Computed values

| compound | space group | case | theory | result |
|---|---|---|---|---|
| HfWAlC | P-6m2 | - | PBEsol | D(E) averaged from about 0.2 eV below to about 0.2 eV above EF 0.527 states/eV per atom; arithmetic mean of the Voigt and Reuss shear moduli 117.9 GPa; Young's modulus E in the Hill approximation 291.0 GPa; elastic constant C11 332.4 GPa; elastic constant C12 97.96 GPa; elastic constant C13 120.6 GPa |
| cubic CsAu | Pm-3m | uniaxial strain ∥ [001]: -3.6%, transverse dimensions constant | PBE+D3(BJ) | harmonic average of the effective mass of holes over crystal directions 0.150 mₑ; energy difference ΔE with respect to the unstrained lattice 3.470 meV atom⁻¹; stress along the uniaxial loading direction (positive for tension) -0.789 GPa |
| tetragonal GaBAs2 | P-4m2 | - | GW (G₀W₀@PBE) | theoretical bandgap energy 0.90 eV |
| monoclinic ordered Rb0.5K0.5Sn2 | Cm | compare: mixture | PBEsol against the same mixture | PBEsol energy relative to the mixture of competing phases 14 meV atom⁻¹ |